LDA gives Ag₂InNiF₈ (space group P2/m) a total magnetic moment per formula unit of 1.28 μB.

r2SCAN+rVV10 predicts that CaBe2As2 (space group P-3m1) has a magnetic moment per formula unit of 0.00 μB.

r2SCAN+SOC predicts that CoPt2Ni5 (space group I4/mmm) has a net moment of 6.00 μB/formula unit.

PBE gives PdNi₅ (space group P-6m2) (remark: another spin order may be lower) a net magnetic moment of 3.61 μB/formula unit.